Calculated properties

SrCuSi in No. 109 by r2SCAN => mass density 4.478 g/cm3, mean nearest-neighbour distance 2.670 Å, unit-cell edge length a 4.307 Å, lattice parameter c 14.33 Å, Si-site bond length averaged over the 3 nearest neighbours 2.438 Å
Bi$_3$InSe$_6$ in No. 160 by r2SCAN+rVV10 => bulk modulus 34 GPa